CuAu-type InCuS2 by DFT (r2SCAN) => hole Fröhlich mass 0.81 m_e, electron Fröhlich mass 0.086 m_e
grossite (Al4CaO7) by DFT (r2SCAN) => hole Fröhlich mass 3.4 m_e, electron Fröhlich mass 0.44 m_e
orthorhombic CdMg2S3 [Fdd2] by DFT (r2SCAN) => hole Fröhlich mass 1.6 m_e, electron Fröhlich mass 0.26 m_e
monoclinic Y2O3 [C2/m] by DFT (r2SCAN) => hole Fröhlich mass 2.8 m_e, electron Fröhlich mass 1.2 m_e
high-temperature clinoenstatite (MgSiO3) [C2/c] by DFT (r2SCAN) => hole Fröhlich mass 4.3 m_e, electron Fröhlich mass 0.45 m_e
monoclinic MgH2Se2O6 [P2_1/c] by DFT (r2SCAN) => hole Fröhlich mass 8.1 m_e, electron Fröhlich mass 1.9 m_e